1. La1 Ru1 Si2 [P2_1/m, No. 11]: r2SCAN meta-GGA energy above hull 0.0 meV/atom, cohesive energy 5.77 eV/atom, states at Fermi level 0.42 per eV per atom, unenhanced Sommerfeld coefficient 3.92 mJ/(mol K²), density 6.42 g/cm³